Computed values

| Crystal | Space group | Functional | Calculated band gap [eV] |
|---|---|---|---|
| nickel cobalt sulfide NiCo4S8 | F-43m, No. 216 | HSE06 | 0.00 |